DFT results

crystal; space group; system; theory; remark; result
CrMn₂As₃; #10; -; r²SCAN; -; "Cr–As nearest-neighbor distance 2.57 angstrom; Mn–As nearest-neighbor distance 2.58 angstrom"
SrAg₅Al₂; #71; -; r²SCAN; -; "avg. Bader charge (Sr) 1.39 e; avg. Bader charge (Ag) -0.70 e; avg. Bader charge (Al) 1.04 e"
K₂SiAs₂; #72; -; r2SCAN+rVV10; -; "rms atomic displacement of potassium per Cartesian direction at 298 K 0.155 angstrom; rms atomic displacement of silicon per Cartesian direction at 298 K 0.110 angstrom; rms atomic displacement of arsenic per Cartesian direction at 298 K 0.127 angstrom"
Ti6RhPd; Pm-3; -; optB88-vdW; -; volume per atom 16 A^3/atom
ScGeIF₅; #8; -; HSE; -; "computed E_g (direct) 3.18 eV; computed band gap with SOC 2.89 eV"
BaAg₂S₂; #164; Hᵢ center; HSE; -; "transition level (-1/+1) above E_v 1.51 eV; transition level (-1/+1) below E_c 0.45 eV"
alpha-quartz SiO₂; #154; Liᵢ–V_{Si}; HSE; the host may rearrange around v_Si–Li_i(-1); binding energy (E_F at midgap, energy cost of separating the pair) 3.21 eV
Zn₂Ge₃O₈; #212; -; r²SCAN; -; max. polar LO freq. 778 1/cm
ZrRhBi; #216; -; PET-OMat-S+D3(BJ) (machine-learned potential); -; "lowest optical phonon frequency at Γ (imaginary shown as negative) 164.6 1/cm; Tr(κ_L)/3 at 300 K 13.04 W/(m·K); direction-averaged lattice contribution to the thermal conductivity at 300 K with every element isotopically pure 13.19 W/(m·K)"
NiAu₃; #139; -; PBEsol+SOC; -; avg. Fermi velocity v_F 5.233 10⁵ m/s
Cu₃Ge; #221; -; r²SCAN; -; lowest optical phonon frequency at Γ (imaginary shown as negative) 134.6 1/cm
zircon-type TbPO₄; -; electrons in the conduction band; HSE; -; "Seebeck coefficient α for a doping density of 1e+18/cm³ at 300 K -667 μV/K; Seebeck coefficient α for a doping density of 1e+19/cm³ at 300 K -469 μV/K; Seebeck coefficient α for a doping density of 1e+20/cm³ at 300 K -275 μV/K; Seebeck coefficient α for a doping density of 1e+21/cm³ at 300 K -108 μV/K"
MnAu4Al; C2/m; -; r²SCAN; -; "Au–Al nearest-neighbor distance 2.69 angstrom; Mn–Au nearest-neighbor distance 2.76 angstrom"
RbBaNbSe₄; #11; -; HSE; -; "computed E_g (direct) 2.57 eV; computed band gap with SOC 2.50 eV"
HfTi₂Sn; #63; -; r²SCAN; -; "avg. Bader charge (Hf) 0.51 e; avg. Bader charge (Ti) 0.57 e; avg. Bader charge (Sn) -1.64 e"
IrWTe₄; #8; -; r2SCAN+rVV10 shifted to the HSE06 gap; -; "n(0) 4.02; ε_∞ 16.2; optical constant n at 589 nm 4.07; static electronic birefringence 0.705; Δn(589 nm) 0.964; energy at which direct absorption first reaches 1 per micrometre 0.84 eV"